Calculations on brunogeierite (GeFe$_{2}$O$_{4}$) with DFT-PBEsol yield a unit cell volume (Z = 8) of 580.6 Å³.

Calculations on inverse perovskite Sc$_{3}$InN with DFT-r2SCAN yield a unit cell volume of 88.40 Å³ and a number of formula units Z of 1.

With DFT-PBE, we obtain for Heusler TiCo2Sn [Fm-3m] a unit cell volume (16 atoms) of 225.6 Å³.

With DFT-r2SCAN, we obtain for cubic NaMg$_{6}$InS$_{8}$ [Fm$\bar{3}$m, No. 225] a unit cell volume of 1169 Å³ and a number of formula units Z of 4.

Calculations on orthorhombic CsCr$_{2}$F$_{6}$ [Imma, No. 74] with DFT-r2SCAN yield a unit cell volume (36 atoms) of 574.2 Å³.

Calculations on orthorhombic Ba$_{2}$CdO$_{3}$ [Immm, No. 71] with DFT-PBEsol yield a unit cell volume of 220.0 Å³ and a number of atoms in the cell of 12.

Calculations on cubic Li$_{2}$ZnGe [F$\bar{4}$3m, No. 216] with vdW-DF-cx yield a unit cell volume (Z = 4) of 228.5 Å³ and a volume per atom of 14.28 Å³.

Calculations on hexagonal Nb$_{2}$ZnC [P6$_{3}$/mmc, No. 194] with DFT-r2SCAN yield a unit cell volume (Z = 2) of 116.2 Å³.

With EAM (force field), we obtain for orthorhombic TiAl$_{3}$ (titanium trialuminide) [Fmmm, No. 69] (remark: doubtful: it relaxed to a cell whose proportions differ from the given one's by over 8%) a unit cell volume (Z = 4) of 273.2 Å³ and a volume per atom of 17.08 Å³.

Calculations on orthorhombic Ti$_{6}$CrMn$_{3}$Ir$_{2}$ [Amm2, No. 38] with DFT-HSE06 yield a unit cell volume (Z = 2) of 335.8 Å³.

With DFT-PBEsol, we obtain for monoclinic Ca$_{2}$Os$_{2}$Ge$_{2}$C [C2/m, No. 12] a unit cell volume (Z = 2) of 248.8 Å³.

Calculations on tetragonal Sr$_{2}$Bi [I4/mmm, No. 139] with DFT-r2SCAN yield a unit cell volume of 474.1 Å³ and a number of formula units Z of 4.

Calculations on cubic HfFe$_{2}$Al [Fm$\bar{3}$m, No. 225] with DFT-r2SCAN (remark: doubtful: the run may have ended in a false, metastable or unconverged electronic or spin state) yield a unit cell volume of 232.1 Å³, a number of formula units Z of 4 and a volume per atom of 14.51 Å³.

With AM05, we obtain for monoclinic Na$_{2}$CdSnS$_{4}$ [C2, No. 5] a unit cell volume (Z = 2) of 432.6 Å³.

With DFT (LDA), we obtain for cubic PdFe [Pm$\bar{3}$m, No. 221] (remark: not the ground state) a unit cell volume of 26.03 Å³ and a number of atoms in the cell of 2.

Calculations on Ag8Cu8Zn8Sn7OsSe32 [I-4] with r2SCAN+rVV10 yield a unit cell volume of 3075 Å³, a number of formula units Z of 2 and a volume per atom of 24.02 Å³.

With DFT-PBEsol, we obtain for tetragonal GaAl$_{3}$Te$_{4}$ [I$\bar{4}$2m, No. 121] a unit cell volume of 412.0 Å³, a number of formula units Z of 2 and a volume per atom of 25.75 Å³.

With LDA+U, we obtain for tetragonal Au$_{2}$ZnSiTe$_{4}$ [I$\bar{4}$2m, No. 121] a unit cell volume of 448.0 Å³, a number of formula units Z of 2 and a volume per atom of 28.00 Å³.

With DFT-r2SCAN, we obtain for K3Nb5O10 [C2] a unit cell volume (36 atoms) of 505.8 Å³ and a volume per atom of 14.05 Å³.

With PET-OMAD-S (machine-learned potential), we obtain for monoclinic Li$_{3}$AsSSe$_{3}$ [Cm, No. 8] a unit cell volume of 359.4 Å³ and a number of formula units Z of 2.

Calculations on half-Heusler YNiBi [F-43m] with BLYP yield a unit cell volume (12 atoms) of 283.6 Å³ and a volume per atom of 23.63 Å³.

With AM05, we obtain for rhombohedral CsLuTe$_{2}$ [R$\bar{3}$m, No. 166] a unit cell volume (hexagonal axes) of 442.6 Å³, a number of formula units Z of 3 and a volume per atom of 36.88 Å³.

With DFT-r2SCAN, we obtain for monoclinic ZrO$_{2}$ (zirconia) [C2/m, No. 12] a unit cell volume (24 atoms) of 356.5 Å³.

Calculations on Ru2GeSi [P21] with PET-OMAD-S (machine-learned potential) yield a unit cell volume of 107.7 Å³ and a number of atoms in the cell of 8.

With PET-MAD-S 1.6 (machine-learned potential), we obtain for monoclinic MgCuF$_{3}$ [P2/m, No. 10] a unit cell volume of 61.30 Å³ and a number of atoms in the cell of 5.

With r2SCAN+D4, we obtain for tetragonal Li$_{2}$AgAsS$_{4}$ [I$\bar{4}$2m, No. 121] a unit cell volume of 327.7 Å³, a number of atoms in the cell of 16 and a volume per atom of 20.48 Å³.

With DFT (LDA), we obtain for orthorhombic Hg$_{3}$S$_{2}$Se [Imm2, No. 44] a unit cell volume of 310.2 Å³ and a number of atoms in the cell of 12.

With LAK, we obtain for hexagonal RuGe [P6$_{3}$/mmc, No. 194] a unit cell volume of 77.33 Å³ and a number of atoms in the cell of 4.

Calculations on orthorhombic PdCo$_{2}$F$_{6}$ [Cmce, No. 64] with PBE+U yield a unit cell volume (Z = 4) of 450.4 Å³ and a volume per atom of 12.51 Å³.

Calculations on tetragonal TbFeSi [P4/nmm, No. 129] with DFT-r2SCAN yield a unit cell volume of 109.4 Å³ and a number of formula units Z of 2.

Calculations on RuAlN2 [P-4m2] with MACE-MPA-0 (machine-learned potential) (remark: doubtful: it relaxed to a cell whose proportions differ from the given one's by over 8%) yield a unit cell volume (4 atoms) of 44.75 Å³ and a volume per atom of 11.19 Å³.

With DFT-PBEsol, we obtain for trigonal SnSb$_{2}$ [P$\bar{3}$m1, No. 164] a unit cell volume (3 atoms) of 84.99 Å³.